{"compound": "Zr5Hg2Tl2C2N2", "space_group": "P-3m1", "method": "r2SCAN", "unit cell volume (13 atoms) [Å³]": 225.0, "volume per atom [Å³]": 17.31}
{"compound": "Sr2Sb", "space_group": "I4/mmm", "method": "r2SCAN", "unit cell volume [Å³]": 453.5, "number of atoms in the cell": 12, "volume per atom [Å³]": 37.79}